Computed values

With HSE, we obtain for an oxygen vacancy in orthorhombic zirconium tungstate phosphate (Wyckoff 8d, x = 0.03, y = 0.17, z = 0.42) (remark: further charges may be stable) a (2+/0) level relative to the valence band maximum of 3.21 eV and a (2+/0) level's depth below the conduction band minimum of 2.07 eV. Calculations on antimony-site tin in BaSbO2Cl in Cmcm with HSE yield a (1+/0) level relative to the valence band maximum of 0.91 eV, a (1+/0) level's depth below the conduction band minimum of 3.07 eV, a (0/1-) level relative to the valence band maximum of 1.42 eV and a (0/1-) level's depth below the conduction band minimum of 2.56 eV. Calculations on sulfur-site phosphorus in CdI2-type hafnium disulphide with r²SCAN+rVV10 with HSE06 band edges yield a (0/1-) level relative to the valence band maximum of 0.63 eV and a (0/1-) level's depth below the conduction band minimum of 1.23 eV. Calculations on a hydrogen interstitial defect in diamond (carbon) with HSE yield a (1+/0) level relative to the valence band maximum of 1.64 eV, a (1+/0) level's depth below the conduction band minimum of 3.66 eV, a (0/1-) level relative to the valence band maximum of 3.95 eV and a (0/1-) level's depth below the conduction band minimum of 1.36 eV. Calculations on the complex formed by hafnium-site yttrium and oxygen-site nitrogen in hafnon (hafnium orthosilicate) with PBE0 yield a (0/1-) level relative to the valence band maximum of 2.39 eV and a (1-/2-) level relative to the valence band maximum of 3.53 eV. With r²SCAN+rVV10 with HSE06 band edges, we obtain for a native tellurium interstitial in tellurite (tellurium(IV) oxide) (remark: further charges may be stable) a (4+/2+) level relative to the valence band maximum of 0.98 eV, a (4+/2+) level's depth below the conduction band minimum of 2.32 eV, a (2+/0) level relative to the valence band maximum of 2.08 eV and a (2+/0) level's depth below the conduction band minimum of 1.22 eV. With r²SCAN+rVV10 with HSE06 band edges, we obtain for a hydrogen interstitial defect in As2SeS2 in P21/c a (1+/1-) level relative to the valence band maximum of 1.34 eV and a (1+/1-) level's depth below the conduction band minimum of 0.45 eV. With HSE, we obtain for a copper interstitial defect in polar orthorhombic hafnium dioxide in Pca21 (remark: further charges may be stable) a (3+/2+) level relative to the valence band maximum of 0.26 eV, a (3+/2+) level's depth below the conduction band minimum of 5.82 eV, a (2+/1+) level relative to the valence band maximum of 2.02 eV, a (2+/1+) level's depth below the conduction band minimum of 4.06 eV, a (1+/1-) level relative to the valence band maximum of 4.74 eV and a (1+/1-) level's depth below the conduction band minimum of 1.34 eV. Calculations on dysprosium-site iron in DyRbS2 in R-3m with r²SCAN+rVV10 with HSE06 band edges (remark: 4f levels left out) yield a (2+/1+) level relative to the valence band maximum of 0.15 eV, a (2+/1+) level's depth below the conduction band minimum of 3.04 eV, a (1+/0) level relative to the valence band maximum of 0.37 eV, a (1+/0) level's depth below the conduction band minimum of 2.82 eV, a (0/1-) level relative to the valence band maximum of 1.84 eV and a (0/1-) level's depth below the conduction band minimum of 1.36 eV. With DD-RSH-CAM, we obtain for palladium-site cerium in Pd3Nb2Se8 in Pbam (Wyckoff position 4g (0.14, 0.28, 0)) (remark: further charges may be stable) a (1+/0) level relative to the valence band maximum of 0.71 eV and a (1+/0) level's depth below the conduction band minimum of 0.29 eV. Calculations on a mercury-on-cadmium antisite defect in ordered Hg0.5Cd0.5O in R-3m with DD-RSH-CAM yield a (1+/0) level relative to the valence band maximum of 0.83 eV and a (1+/0) level's depth below the conduction band minimum of 2.02 eV. Calculations on boron-site silicon in CuBS2 in I-42d with DD-RSH-CAM yield a (1+/1-) level relative to the valence band maximum of 2.70 eV and a (1+/1-) level's depth below the conduction band minimum of 0.42 eV. With r²SCAN with HSE06 band edges, we obtain for oxygen-site fluorine in Sr(NO3)2 (strontium dinitrate) in Pa-3 a (0/1-) level relative to the valence band maximum of 3.61 eV and a (0/1-) level's depth below the conduction band minimum of 2.27 eV. Calculations on silicon-site arsenic in coesite (silicon dioxide) (8f lattice site located at 0.22, 0.41, 0.46) with DD-RSH-CAM yield a (1+/1-) level relative to the valence band maximum of 6.58 eV and a (1+/1-) level's depth below the conduction band minimum of 3.93 eV. With HSE, we obtain for the complex formed by hafnium-site scandium and hafnium-site gallium in ordered Hf0.5Zr0.5O2 in Pc (chemically ordered alloy) (remark: Ga_Hf–Sc_Hf(-4) can rearrange into a lower defect; some electrons of Ga_Hf–Sc_Hf(-4) may be the host's own; the host may rearrange around Ga_Hf–Sc_Hf(-4)) a (2-/4-) level relative to the valence band maximum of 5.40 eV and a (2-/4-) level's depth below the conduction band minimum of 0.18 eV. Calculations on arsenic-site oxygen in ordered BeGeAs0.5P1.5 in C2 with HSE yield a (1+/0) level relative to the valence band maximum of 0.39 eV, a (1+/0) level's depth below the conduction band minimum of 1.09 eV, a (0/1-) level relative to the valence band maximum of 0.90 eV and a (0/1-) level's depth below the conduction band minimum of 0.58 eV. Calculations on a germanium vacancy in ordered Sn0.5Ge0.5Te in R3m with r²SCAN+rVV10 with HSE06 band edges (remark: Its formation energy is below zero at every Fermi level, so either the crystal takes up this defect in bulk, or a competing phase that would limit it isn't listed) yield a (0/1-) level relative to the valence band maximum of 0.01 eV, a (0/1-) level's depth below the conduction band minimum of 0.27 eV, a (1-/2-) level relative to the valence band maximum of 0.03 eV and a (1-/2-) level's depth below the conduction band minimum of 0.25 eV. With HSE, we obtain for a hydrogen interstitial defect in BiScO3 (bismuth scandium oxide) in C2/c a (1+/1-) level relative to the valence band maximum of 3.33 eV and a (1+/1-) level's depth below the conduction band minimum of 0.56 eV. With r²SCAN with HSE06 band edges, we obtain for antimony-site oxygen in PtSiSb in Pbca a (0/1-) level relative to the valence band maximum of 0.07 eV and a (0/1-) level's depth below the conduction band minimum of 0.31 eV. Calculations on an iron interstitial defect in 4H-carborundum with r²SCAN with HSE06 band edges yield a (1-/2-) level relative to the valence band maximum of 2.76 eV and a (1-/2-) level's depth below the conduction band minimum of 0.39 eV. With r²SCAN+rVV10 with HSE06 band edges, we obtain for mercury-site lithium in ordered Hg0.5Cd0.5S in Pna21 (remark: further charges may be stable) a (1+/1-) level relative to the valence band maximum of 0.13 eV and a (1+/1-) level's depth below the conduction band minimum of 1.19 eV. Calculations on Cl on O's site in C19H20O in Cmc21 with r²SCAN+rVV10 with HSE06 band edges yield a (1+/0) level relative to the valence band maximum of 0.69 eV, a (1+/0) level's depth below the conduction band minimum of 3.69 eV and a (0/1-) level relative to the valence band maximum of 4.19 eV. Calculations on Cl on O's site in Bi4Ge3O12 in I-43d with r²SCAN with HSE06 band edges (remark: further charges may be stable) yield a (1+/1-) level relative to the valence band maximum of 2.85 eV and a (1+/1-) level's depth below the conduction band minimum of 2.11 eV. With HSE, we obtain for a silver vacancy in SnMgAg2S4 in I-4 (crystallographic site 2c, frac. coords. [0, 0.5, 0.25]) (remark: further charges may be stable) a (1+/0) level relative to the valence band maximum of 0.11 eV, a (1+/0) level's depth below the conduction band minimum of 1.82 eV, a (0/1-) level relative to the valence band maximum of 0.14 eV and a (0/1-) level's depth below the conduction band minimum of 1.79 eV.